| formula | symmetry | method | remark | M_tot per f.u. [Bohr magnetons] |
|---|---|---|---|---|
| MnRhSb | F-43m | PBEsol+SOC | - | 3.36 |
| LaFe2SiC | Cmcm | r²SCAN | - | 0.00 |
| Ni7Ge | P-6m2 | r2SCAN-L | - | 2.79 |
| Y2(C2O4)3 | C2/m, No. 12 | HSE06 | - | 0.00 |
| Li3Se4 | P-6m2 | r2SCAN+D4 | - | 0.00 |
| PbMoO(BO3) | Pmc2_1, No. 26 | r²SCAN | - | 0.00 |
| ZnSb2O3Cl2 | Pnma, No. 62 | r2SCAN+D4 | - | 0.00 |
| AmO2 | I41/amd | PBEsol+SOC | another spin order may be lower | 4.63 |
| Ba4Pd11Cd2H2 | C2/m, No. 12 | r²SCAN | - | 0.00 |
| Sc2Ti3Si4 | Pnma, No. 62 | LDA | - | 0.00 |
| Ti2RhPd | I4/mmm, No. 139 | r²SCAN | - | 0.00 |
| CoBiO3 | Pm-3m | SCAN | - | 0.00 |
| AgZn2BSe4 | I-42m, No. 121 | r²SCAN | - | 0.00 |
| K2Mn(SO4)2·2H2O | P-1 | LDA | in its own antiferromagnetic order | 0.00 |
| Ni3Co3Ga2 | Pmmm, No. 47 | PBEsol | another spin order may be lower | 4.80 |
| Sc2Ru3Si | R-3m, No. 166 | r²SCAN | the magnetic order is undecided | 0.00 |
| SnReS2Se2 | C2/m, No. 12 | rVV10 | doubtful: it relaxed to a cell whose proportions differ from the given one's by over 8%; another spin order may be lower | 1.18 |
| ScZrMn4 | F-43m, No. 216 | r²SCAN | - | 0.00 |
| BaAgP | P6_3/mmc, No. 194 | PBE | - | 0.00 |
| CsNa2CuO2 | I4/mmm, No. 139 | r2SCAN+rVV10 | - | 0.00 |
| Fe2CoNi | P4/mmm | LDA | - | 7.78 |
| CsSbN2 | Pbca | r2SCAN+rVV10 | - | 0.00 |
| Ga2Mo3O12 | Pbcn, No. 60 | r²SCAN | - | 0.00 |
| CdSbP | R3m | rev-vdW-DF2 | - | 0.00 |
| ZrMnPd2 | Fm-3m | r²SCAN | - | 4.6 |
| Th3USb5 | P6_3/mcm, No. 193 | r2SCAN+rVV10 | - | 0.00 |
| MnTe2 | P-3m1, No. 164 | LAK | - | 3.12 |
| K2Tl4Cu3Cl10 | Pmm2, No. 25 | r²SCAN | the magnetic order is undecided | 1.00 |
| Co3N | P6_322, No. 182 | WC | other calculations of this phase find no net moment | 2.62 |
| BaGd2S3 | C2/m, No. 12 | PBEsol | - | 0.00 |
| Ag2MnSbSe4 | Pmn2_1, No. 31 | r2SCAN+rVV10 | - | 4.06 |
| Na2MgBeF6 | Fm-3m, No. 225 | PBE | - | 0.00 |